{"compound": "ZrBa6O8", "space_group": "No. 225", "method": "r2SCAN+D3(BJ)", "low-frequency dielectric constant": 22.7}
{"compound": "Ca2BO3Cl", "space_group": "No. 14", "method": "DFT-r2SCAN", "low-frequency dielectric constant": 7.4}
{"compound": "LuLa3S6", "space_group": "No. 156", "method": "DFT-PBEsol", "low-frequency dielectric constant": 19.9}
{"compound": "K2Li2ZrSe4", "space_group": "C222", "method": "DFT-PBEsol", "low-frequency dielectric constant": 11.6}